{"formula": "Ta₄WGe₃", "sg": "I4/mcm", "xc": "DFT-r2SCAN", "unit cell volume [Å³]": 516.5, "number of atoms in the cell": 32}
{"formula": "TaCoAl₅", "sg": "P4/mmm", "xc": "DFT-r2SCAN", "unit cell volume [Å³]": 105.8, "number of formula units Z": 1}
{"formula": "Rb₂O₃", "sg": "I-43d", "xc": "DFT-PBE", "unit cell volume (40 atoms) [Å³]": 827.2}
{"formula": "Rb₂TlScF₆", "sg": "F-43m", "xc": "r2SCAN0", "unit cell volume (40 atoms) [Å³]": 782.8}
{"formula": "SnBi₄Te₇", "sg": "P-3m1", "xc": "GFN1-xTB (tight binding)", "unit cell volume [Å³]": 353.4, "number of formula units Z": 1, "volume per atom [Å³]": 29.45}
{"formula": "β-ZrSi", "sg": "Cmcm", "xc": "DFT-HSE06", "unit cell volume [Å³]": 139.5, "number of atoms in the cell": 8}
{"formula": "TiSi₃O₈", "sg": "P2/m", "xc": "DFT-r2SCAN", "unit cell volume (Z = 1) [Å³]": 101.3}
{"formula": "InTaSe₄", "sg": "P-6m2", "xc": "PBE+D3(BJ)", "unit cell volume [Å³]": 136.2, "number of formula units Z": 1, "volume per atom [Å³]": 22.70}
{"formula": "Bi₂RuFeO₆", "sg": "R3", "xc": "DFT-PBE", "unit cell volume (hexagonal axes) [Å³]": 384.5, "number of formula units Z": 3}
{"formula": "HfTi3O8", "sg": "Immm", "xc": "MACE-MPA-0 (machine-learned potential)", "unit cell volume [Å³]": 268.3, "number of formula units Z": 2}
{"formula": "In₄TeN₃", "sg": "Pm-3m", "xc": "DFT-r2SCAN", "unit cell volume [Å³]": 141.5, "number of atoms in the cell": 8}
{"formula": "BaEuAg₂As₂", "sg": "P-3m1", "xc": "r2SCAN+rVV10", "unit cell volume [Å³]": 151.0, "number of atoms in the cell": 6}
{"formula": "Ga2PSb", "sg": "Cm", "xc": "revPBE+D3(BJ)", "unit cell volume [Å³]": 382.7, "number of atoms in the cell": 16}
{"formula": "CsCl-type RuSi", "sg": "Pm-3m", "xc": "DFT (LDA)", "unit cell volume [Å³]": 24.22, "number of formula units Z": 1}
{"formula": "SnGeO₄", "sg": "I-4m2", "xc": "DFT-PBE", "unit cell volume [Å³]": 150.9, "number of atoms in the cell": 12}
{"formula": "InAlBi₂", "sg": "Amm2", "xc": "DFT-PBEsol", "unit cell volume [Å³]": 1115, "number of formula units Z": 8}
{"formula": "GeSb₂Se₄", "sg": "R-3m", "xc": "DFT-PBEsol", "unit cell volume (hexagonal axes) [Å³]": 492.6, "number of atoms in the cell": 21}
{"formula": "Ag5Cu4", "sg": "I4/mmm", "xc": "DFT-r2SCAN", "unit cell volume (18 atoms) [Å³]": 265.5, "volume per atom [Å³]": 14.75}
{"formula": "Hg₂(HF)(OH)₂F₂", "sg": "P2₁", "xc": "r2SCAN+rVV10", "unit cell volume (Z = 4) [Å³]": 462.8}
{"formula": "Cd₂Ti₄N₃", "sg": "R-3m", "xc": "DFT-r2SCAN", "unit cell volume (hexagonal axes, 27 atoms) [Å³]": 342.9}
{"formula": "Sc₄Mg₂HfTaAs₈", "sg": "Cmmm", "xc": "DFT-r2SCAN", "unit cell volume [Å³]": 641.6, "number of formula units Z": 2}
{"formula": "Sr₂Sn", "sg": "Pnma", "xc": "DFT-HSE06", "unit cell volume [Å³]": 461.2, "number of atoms in the cell": 12, "volume per atom [Å³]": 38.43}
{"formula": "Ca(N₃)₂", "sg": "P-1", "xc": "DFT-r2SCAN", "unit cell volume [Å³]": 126.1, "number of atoms in the cell": 7}
{"formula": "NaBaN", "sg": "P4/nmm", "xc": "DFT-r2SCAN", "unit cell volume [Å³]": 114.5, "number of atoms in the cell": 6}
{"formula": "NdYGe₂", "sg": "Pmn2₁", "xc": "DFT-r2SCAN", "unit cell volume (Z = 2) [Å³]": 191.3, "volume per atom [Å³]": 23.91}
{"formula": "Ca₂ZnO₃", "sg": "P-3m1", "xc": "mBEEF", "unit cell volume [Å³]": 76.16, "number of atoms in the cell": 6, "volume per atom [Å³]": 12.69}
{"formula": "BaSr3Si6", "sg": "Amm2", "xc": "DFT-r2SCAN", "unit cell volume [Å³]": 507.8, "number of atoms in the cell": 20}
{"formula": "CsNa2AsO4", "sg": "I-42m", "xc": "r2SCAN+rVV10", "unit cell volume (Z = 2) [Å³]": 262.9, "volume per atom [Å³]": 16.43}
{"formula": "CoPd3Bi8", "sg": "P2/m", "xc": "r2SCAN+rVV10", "unit cell volume [Å³]": 303.5, "number of formula units Z": 1}
{"formula": "Ba₂Cu₃", "sg": "R-3m", "xc": "MACE-MPA-0 (machine-learned potential)", "unit cell volume (hexagonal axes) [Å³]": 444.2, "number of atoms in the cell": 15, "volume per atom [Å³]": 29.61}
{"formula": "TiCoIrCu", "sg": "P4₂22", "xc": "DFT-PBEsol", "unit cell volume [Å³]": 203.1, "number of atoms in the cell": 16}
{"formula": "rock salt CsI", "xc": "DFT (LDA)", "unit cell volume (Z = 4) [Å³]": 420.1, "volume per atom [Å³]": 52.51}